At the r2SCAN+rVV10 with HSE06 band edges level, I-42d CuAlS2(101) on I4mm Pb2ZrTiO6(100) [perovskite (110)] shows a valence offset (film less substrate) of 1.73 eV.

According to r2SCAN+rVV10, monoclinic As1 Cs1 Cu1 Na1 (space group P2<sub>1</sub>/m) has an electrons per atom (filled shells, Cs 5p) of 6.0, a band centre from the valence band top (filled shells, Cs 5p) of -9.78 eV, an electrons per atom (filled shells, Cu 3d) of 9.8, a band centre from the valence band top (filled shells, Cu 3d) of -2.25 eV, an electrons per atom (filled shells, As 4s) of 1.7 and a band centre from the valence band top (filled shells, As 4s) of -10.16 eV.

At the r²SCAN level, face-centered cubic samarium shows a bulk modulus of 36 GPa. When Sm (α, R-3m) is measured, the bulk modulus is 37.8 GPa (298 K).

According to r2SCAN+rVV10, monoclinic Na3 Pu1 Sc2 Te6 (space group C2/m) has a band centre from the valence band top (filled shells, Te 5s) of -10.62 eV, an electrons per atom (filled shells, Te 5p) of 4.8 and a band centre from the valence band top (filled shells, Te 5p) of -2.21 eV.

At the r2SCAN+rVV10 with HSE06 band edges level, the point defect Sn<sub>As</sub> in InAs (indium arsenide) (optimal growth conditions for forming the defect) (remark: further charges may be stable) shows a formation energy with Fermi level in mid gap of 0.97 eV.

At the r²SCAN level, tetragonal Ag1 Cu1 In2 S4 (space group I-42m) shows an electron density of states mass of 0.094 m_e, an effective density of conduction states at 300 K of 7.3e+17 per cm³, a distance to the next conduction band of 2.05 eV, a hole mass of 0.89 m_e, a hole density of states mass of 1.7 m_e and an effective density of valence states at 300 K of 5.7e+19 per cm³.

At the r2SCAN+rVV10 level, monoclinic C<sub>4</sub>H<sub>10</sub>Cl<sub>4</sub>O<sub>2</sub>W (space group Cc) shows an electrons per atom (filled shells, W 5d) of 3.9, a band centre from the valence band top (filled shells, W 5d) of -3.43 eV, an electrons per atom (filled shells, H 1s) of 0.6, a band centre from the valence band top (filled shells, H 1s) of -6.39 eV, an electrons per atom (filled shells, C 2p) of 2.8 and a band centre from the valence band top (filled shells, C 2p) of -6.85 eV.

According to r²SCAN, TiCoRhPt (space group Pmmm) has a magnetisation of 0.35 T and a spin polarisation at Fermi level of -61 %.

According to r²SCAN, monoclinic Ba1 Cu1 F7 Mg1 (space group P2<sub>1</sub>/c) has a gap slope with pressure of -16.2 meV/GPa, a computed gap slope with log volume of 1.07 eV, a computed least direct gap slope with log volume of 1.10 eV, a log moment slope with log volume of 0.03 and a hydrostatic bulk modulus of 66.4 GPa.

According to r²SCAN, the 193Ir Mössbauer spectrum of monoclinic Ir1 Ni2 Zn8 (space group C2/m) has an isomer shift against Ir metal (Ir) of -0.75 mm/s.

According to r²SCAN, monoclinic Ge1 Si1 Ti1 (space group C2/c) has a formation energy of -0.43 eV/atom.

According to r2SCAN+U, PdF2-type cobalt(II) fluoride has a gap slope with pressure of -5.2 meV/GPa, a computed gap slope with log volume of 0.67 eV, a computed least direct gap slope with log volume of 0.67 eV, a log moment slope with log volume of 0.05 and a hydrostatic bulk modulus of 128 GPa. As measured, CoF2 (P42/mnm) has a bulk modulus of 102 GPa.

According to r²SCAN, trigonal ordered Ba<sub>0.25</sub>Sr<sub>0.75</sub>Al<sub>2</sub> (space group P3m1) has a field gradient Vzz (Ba) of 2.12 ×10²¹ V/m², a field gradient's asymmetry (Ba) of 0.00, a quadrupole coupling size (Ba) of 12.1 MHz and a highest NQR line (Ba) of 6.05 MHz.

According to r²SCAN, calcite-type scandium borate(10-14) surface has a surface energy of 0.96 J/m2.

According to HSE06 + spin-orbit coupling, negative charge carriers (e⁻) in rhombohedral Al1 Bi1 Cd1 Te1 (space group R3m) has a Seebeck coefficient at 600 K (doping 1e+18 per cm³) of -115 μV/K and a Seebeck coefficient at 600 K (doping 1e+19 per cm³) of -69 μV/K.

According to r2SCAN+rVV10, amorphous Si<sub>0.42</sub>Al<sub>0.23</sub>Ba<sub>0.23</sub>Sr<sub>0.12</sub>O<sub>0.7</sub>N<sub>0.55</sub> (remark: a learned potential made the glass) has a harmonic heat capacity (500 K) of 0.596 J/(g K) and a harmonic heat capacity (600 K) of 0.626 J/(g K).

According to r²SCAN, orthorhombic Ca2 N3 Ru1 (space group Cmce) has a largest spin moment within a sphere of 0.28 μB and a best other order less best altermagnet of -16 meV per magnetic atom.

According to r²SCAN, monoclinic Ag2 Mg2 O6 Te1 (space group C2/m) has a static dielectric constant of 6.8.

At the r2SCAN+rVV10 level, a LaPd<sub>3</sub>(111) (Pm-3m)/SrCaGe(100) (Pnma) junction shows a shortest distance across of 2.50 Å and an interface dipole of 1.51 eV.

According to r²SCAN, KLi2Cu3As2 (space group R-3m) has a volume of 19.8 Å³/atom.

At the HSE06 level, tetragonal ordered RbI<sub>0.8</sub>Br<sub>0.2</sub> (space group I4/mmm) shows a computed band gap of 4.88 eV.

According to r²SCAN, trigonal Mo5 Ta1 (space group P-3m1) has a density of states within about 0.2 eV of the Fermi level of 0.502 states/eV per atom, a Drude plasma energy (mean over directions) of 7.578 eV, a Drude plasma energy (in the basal plane) of 7.510 eV, a Drude plasma energy (along c) of 7.711 eV, a resistivity times mean free path, ρλ (mean over directions) of 7.660 10⁻¹⁶ Ω m² and a resistivity times mean free path, ρλ (in the basal plane) of 7.834 10⁻¹⁶ Ω m².

According to r²SCAN, cubic Ca3 Mg1 N1 (space group Pm-3m) has a volume of 25.0 Å³/atom.

At the r²SCAN level, hexagonal Au2 Sn2 Zn3 (space group P6<sub>3</sub>/mmc) shows a lattice constant a of 4.495 Å and a lattice constant c of 15.79 Å.